DFT results

[PET-MAD-S 1.6 (machine-learned potential)] CaInAlTe₄ (calcium indium aluminum telluride) (P4/nbm, tetragonal): atomic volume = 33.8 Å3/atom
[r²SCAN+rVV10] NaPbCl3 (Cmcm): energy above the hull (EAH) = 70 meV/atom, energy of cohesion = 3.30 eV atom⁻¹, density ρ = 4.20 g/cc, formation energy with SOC = -1.605 eV atom⁻¹
[r²SCAN+rVV10 with HSE06 band edges] HgI₂ (001)/RaF₂ (110) stack: valence-band offset (HgI₂ minus RaF₂) = 3.15 eV, conduction-band offset (HgI₂ minus RaF₂) = -2.89 eV
[r2SCAN] BaSrMgB₂S₆ (Cm, monoclinic), (100) biaxial strain, ε = +2%: lowest zone-center optical phonon frequency (negative if imaginary) = -54.10 1/cm, average high-frequency dielectric constant = 4.614, long-wavelength index of refraction (isotropic average) = 2.148
[r²SCAN+D3(BJ)+SOC] Pt-Sn compound Pt₃Sn (P6₃/mmc, hexagonal), (0001)-oriented surface, film 9.2 angstroms in thickness: surface energy σ = 1.63 J m⁻²
[r²SCAN with HSE06 band edges] MgHgZn2S4 (I-42m), Zn vacancy (remark: further charges may be stable): zero-phonon line for electron capture in charge state -1 = 1.48 eV, structural relaxation energy after a defect of charge -1 captures an electron = 0.54 eV, mean phonon energy Eph for capture of an electron by the -1 charge state = 24 meV, lower bound on the Huang–Rhys factor S for electron capture in charge state -1 = 22.7, classical barrier height Eb for radiationless electron capture at defect charge -1 = 0.41 eV, PL peak position for radiative electron capture by the -1 charge state = 0.94 eV
[r2SCAN] Ca-Pt-Al compound CaPt₂Al₃ (C2/m, monoclinic): color coordinate L* = 84, color coordinate a* = -2, CIELAB b* = 17, C* = 17
[r²SCAN+rVV10] K₂GaI₃ (potassium gallium iodide) (Immm, orthorhombic): atomic volume = 40.3 Å3/atom
[r2SCAN] Ba4Au3Br (Cmmm): DOS(EF) = 0.31 per eV per atom
[r²SCAN+rVV10] Ca-In-Sn-Bi compound CaInSnBi (Pmmm, orthorhombic): unscreened plasma frequency = 6.99 eV, rms electron group velocity at EF = 10.7 ×10⁵ m/s, ρλ = 11.5 ×10⁻¹⁶ Ω m², minimum plasma frequency = 5.93 eV, largest principal plasma frequency = 7.69 eV, product of resistivity and electron mean free path along the most favourable axis = 10.2 ×10⁻¹⁶ Ω m²
[r²SCAN+U and HSE06] tetragonal spinel Mn₂TiO₄: stiffness coefficient c11 = 243 GPa, stiffness coefficient c12 = 101 GPa, stiffness coefficient c13 = 131 GPa, stiffness coefficient c33 = 192 GPa, stiffness coefficient c44 = 73.9 GPa, stiffness coefficient c66 = 37.6 GPa
[HSE06] Ba₂SrSb₂ (barium strontium antimonide) (P2₁/c, monoclinic), (100)-oriented surface, Ba termination above Sb, from the bulk band edges: E_vac − E_CBM = 1.90 eV
[r2SCAN] Ba-Sr-Au compound BaSr₅Au₃ (P2/m, monoclinic): E_f = -0.58 eV atom⁻¹
[r2SCAN] Ho-Mg-Ni compound Ho₂Mg₃Ni₂ (Cmmm, orthorhombic), (061)-oriented surface, ISPIN = 1: vacuum work function = 3.50 eV
[a dielectric-dependent hybrid+SOC] junction between YAlₓIn₁₋ₓO₃ (x = 0.25) and SrₓPb₁₋ₓTiO₃ (x = 0.5) on a (001) Sr₀.₅Pb₀.₅TiO₃ substrate (remark: this method failed a lab check: barrier for electrons): conduction-band offset (Sr₀.₅Pb₀.₅TiO₃ minus YAl₀.₂₅In₀.₇₅O₃) = -1.903 eV
[r²SCAN+rVV10] CoRuSe₂ (cobalt ruthenium selenide) (P-4m2, tetragonal): bulk resistivity times mean free path along the axis where the product is largest = 159 ×10⁻¹⁶ Ω m²
[r²SCAN with HSE06 band edges] LiBeP (P4/nmm), interstitial P: (+/−) CTL above the VBM = 0.78 eV, (+/−) CTL below the CBM = 0.99 eV
[r²SCAN+rVV10] MoₓW₁₋ₓSe₂ (x = 0.25)/WSeS heterobilayer: binding energy Eb = 17.5 meV Å⁻², interlayer distance d = 3.47 Å, interface dipole potential step = 0.0227 eV
[HSE06] SrZnAsF (P4/nmm), C on As's site (remark: further charges may be stable): (0/−) CTL above the VBM = 0.40 eV, (0/−) CTL below the CBM = 1.10 eV
[r2SCAN] Ca₄GeSi (R-3m, rhombohedral): average on-site harmonic force constant for calcium = 63 N/m, average on-site harmonic force constant for germanium = 77 N/m, average on-site harmonic force constant for silicon = 80 N/m
[r²SCAN+U] Li5NiOF5 (P4/mmm): shortest Li–F distance = 1.97 Å, shortest Ni–O distance = 2.02 Å
[r2SCAN] MgH₂Se₂O₈ (010) surface (P2₁/c, monoclinic), a half-occupied layer of O termination above Se, O, a half-occupied layer of O, O, H, Mg, H, O, 2 O, O, Se, Se, O, 2 O and O: surface energy σ = 0.40 J m⁻²
[r2SCAN] Mn5B3 (I4/mcm): distance between nearest boron atoms = 1.80 Å, shortest Mn–B distance = 2.15 Å
[r²SCAN+rVV10 with HSE06 band edges] TiNiSn (110)/Ca₂Ta₂O₇ (110) stack: valence-band offset (TiNiSn minus Ca₂Ta₂O₇) = 2.26 eV, conduction-band offset (TiNiSn minus Ca₂Ta₂O₇) = -0.86 eV